Computed values

At the hybrid DFT (HSE06) level, Ru substituting for Ir in Cs3IrO4 in I4/mmm (1 in 4) shows a computed highest occupied to lowest unoccupied eigenvalue gap of 1.374 eV, a net spin magnetization integrated over the cell of 7 μB and a maximum local spin moment of 0.975 μB. According to rev-vdW-DF2, a 2D form of monoclinic HfZrSSe3 in Cm, No. 8 (1 layer) has a surface ionisation energy of 5.86 eV. At the DFT (r2SCAN) level, orthorhombic Mg2InVN4 in Pmn21, No. 31 shows a position of the strongest infrared absorption band of 653 cm-1, an IR intensity of the most intense mode of 2863 km/mol, a total infrared intensity of 9369 km/mol and a highest polar LO phonon frequency of 841 cm-1. According to DFT (r2SCAN), monoclinic Ag5GeO4 in P21/c, No. 14 has a splitting of the top two valence bands of 0.00 eV. According to hybrid DFT (HSE06), monoclinic Fr2Tl2IBr3 in Pm, No. 6 has a formation energy per atom of -1.37 eV per atom. According to DFT (r2SCAN), MgRhPdGe in F-43m has a volume per atom of 14.5 A^3/atom. At the TASK level, hexagonal CaIn2P2 in P63/mmc, No. 194 shows a computed band gap of 1.27 eV. At the r2SCAN+U level, monoclinic La3Cr4AmO12 in Pm, No. 6 shows a formation energy per atom of -3.12 eV per atom. At the MACE-MPA-0 (machine-learned potential) level, monoclinic In2Ga2BAs5 in Cm, No. 8 (-2% uniaxial strain along [100]) shows a volume per atom of 23.6 A^3/atom. At the DFT (r2SCAN) level, thiogallate-type cadmium thioaluminate shows an energy above the hull (EAH) of 0.0 meV per atom, a cohesive energy per atom of 4.03 eV per atom and a theoretical density of 3.07 g/cm^3. In experiments on it, the density is 3.06 g/cm³ (thiogallate). At the DFT (r2SCAN) level, Mg3Rh2Ag in Cmmm shows a real part of the dielectric function at 633 nm of -7.9 and an absorptive part ε_2 of the complex permittivity for 633 nm light of 16. At the DFT (r2SCAN) level, orthorhombic CsCuRhF6 in Imma, No. 74 shows a total magnetic moment per atom of 0.00 μB per atom. At the DFT (r2SCAN) level, orthorhombic Ir5Si3 in Pbam, No. 55 shows a volume per atom of 13.7 A^3/atom. At the hybrid DFT (HSE06) level, SrRh2Si2 in I4/mmm shows a computed band gap of 0.00 eV. According to MACE-MPA-0 (machine-learned potential), tetragonal Mn2FePtNi2 in P4mm, No. 99 has an elastic stiffness constant C44 of 114.2 GPa, a Poisson's ratio from the Hill-averaged bulk and shear moduli of 0.335, a polycrystalline longitudinal sound velocity of 4.833 km s⁻¹, an isotropic aggregate V_S of 2.407 km s⁻¹ and a Debye temperature from elastic constants of 341.2 K. According to DFT (r2SCAN), monoclinic KBaBi2Nb3O12 in Cm, No. 8 has a volume per atom of 14.0 A^3/atom. At the DFT (r2SCAN) level, monoclinic Cu3Se2F2 in P21/c, No. 14 shows a volume per atom of 17.0 A^3/atom. According to DFT (r2SCAN), Ta5W5Mo2 in C2/m has an ε_2^inter(3 eV) of 21 and an ε_2^inter(5 eV) of 18. At the DFT (r2SCAN) level, tetragonal LaRh2Cu4 in I4/mmm, No. 139 shows a ρ × λ (worst axis) of 20.6 ×10⁻¹⁶ Ω m² and a transport spin polarization P_t of 6 %. At the DFT (r2SCAN) level, Nb4InC2Bi in P-6m2 shows a ⟨q_Bader⟩(Nb) of 1.26 e, a ⟨q_Bader⟩(In) of -0.58 e, a ⟨q_Bader⟩(C) of -1.90 e and a ⟨q_Bader⟩(Bi) of -0.68 e. At the r2SCAN+rVV10 with HSE06 band edges level, SiC(111)A [F-43m] with a GaN(111)B [F-43m] overlayer, lattice match 4 (remark: not checked against measurements) shows a barrier height for holes going from the film to the substrate of -1.27 eV. In the lab, the interface of SiC with GaN shows a valence band offset of 1.02 eV (in size, on 6H-SiC, type-II). At the vdW-DF level, rhombohedral In7GaP5Sb3 in R3m, No. 160 (remark: doubtful: it includes the strain energy of another functional's geometry) shows a formation energy per atom of -0.14 eV per atom. According to r2SCAN+rVV10, monoclinic RbAg2PSe3S in Cm, No. 8 has a splitting of the top two valence bands of 0.76 eV. According to DFT (r2SCAN), tetragonal Zn2GeSiAs4 in I-4, No. 82 (at 600 K) has a median free path of the heat carriers of 110 nm, a median heat-carrier speed of 2.6 km s⁻¹ and a median phonon lifetime (heat-carrying modes) of 32 ps. According to DFT (r2SCAN), monoclinic Na4GaCl5 in C2/m, No. 12 has a volume per atom of 23.2 A^3/atom. At the r2SCAN+rVV10 level, monoclinic La4GaTe2Se in P2/m, No. 10 shows a La–Ga nearest-neighbor distance of 3.04 angstrom, a La–Se nearest-neighbor distance of 3.10 angstrom and a La–Te nearest-neighbor distance of 3.24 angstrom. According to hybrid DFT (HSE06), tetragonal CsRb2ReO4 in P-421m, No. 113 has a computed band gap of 3.33 eV. At the DD-RSH-CAM level, interstitial Ta in zinc telluride shows a zero-phonon line for hole capture in charge state +1 of 1.66 eV, a reorganisation energy λ for hole capture by a centre of charge +1 of 0.25 eV, an avg. phonon energy (h⁺ capture at q = +1) of 18 meV, a lower bound on the Huang–Rhys factor S for hole capture in charge state +1 of 14.0, a classical activation barrier to radiationless hole capture at a centre of charge +1 of 1.94 eV and a peak photon energy emitted if hole capture by the +1 charge state is radiative of 1.41 eV. At the r2SCAN+U level, orthorhombic BaMoO3 in C2221, No. 20 shows a Mo–O nearest-neighbor distance of 1.99 angstrom and a Ba–O nearest-neighbor distance of 2.89 angstrom. At the r2SCAN+rVV10 level, orthorhombic Cs2BeSiS4 in Fddd, No. 70 shows an energy above the hull (EAH) of 8 meV per atom, a cohesive energy per atom of 4.16 eV per atom and a theoretical density of 3.21 g/cm^3. At the hybrid DFT (HSE06) level, tetragonal PbHg2CdF8 in I-4m2, No. 119 shows a computed smallest valence-to-conduction band separation at the same k-point of 4.23 eV, a computed E_g (with SOC) of 3.38 eV and a computed min. direct gap (incl. SOC) of 4.20 eV. According to DFT (r2SCAN), trigonal AgZnGaF6 in P-31c, No. 163 has a root-mean-square displacement of Ag along one axis at 0 K of 0.048 angstrom, a root-mean-square displacement of Zn along one axis at 0 K of 0.047 angstrom, a root-mean-square displacement of Ga along one axis at 0 K of 0.043 angstrom and a root-mean-square displacement of F along one axis at 0 K of 0.067 angstrom.